First-principles data

rhombohedral MgIn₂TiO₆ (R3, No. 146) by r²SCAN (remark: signs depend on the cell's orientation) → second-harmonic coefficient (d11) 5.16 pm/V, second-harmonic coefficient (d22) 1.44 pm/V, second-harmonic coefficient (d31) 0.67 pm/V, second-harmonic coefficient (d33) -0.41 pm/V
orthorhombic Ba₃GeO₄ (Pmn2₁, No. 31) by r²SCAN (remark: signs depend on the cell's orientation) → second-harmonic coefficient (d31) 2.27 pm/V, second-harmonic coefficient (d32) 0.90 pm/V, second-harmonic coefficient (d33) 0.33 pm/V
tetragonal InSb₄F₁₃ (I4̄, No. 82) by r²SCAN (remark: signs depend on the cell's orientation) → second-harmonic coefficient (d31) 0.13 pm/V, second-harmonic coefficient (d14) 0.02 pm/V
6H-CdI2 (P3m1) by r²SCAN (remark: signs depend on the cell's orientation) → second-harmonic coefficient (d31) -1.46 pm/V, second-harmonic coefficient (d33) -0.93 pm/V, second-harmonic coefficient (d22) 0.00 pm/V
hexagonal CaNiO₃ (P6₃mc, No. 186) by r²SCAN (remark: signs depend on the cell's orientation) → second-harmonic coefficient (d33) -14.7 pm/V, second-harmonic coefficient (d31) 0.19 pm/V
orthorhombic ScTaO₄ (Pnc2, No. 30) by r²SCAN (remark: signs depend on the cell's orientation) → second-harmonic coefficient (d32) -2.77 pm/V, second-harmonic coefficient (d31) -2.02 pm/V, second-harmonic coefficient (d33) -1.74 pm/V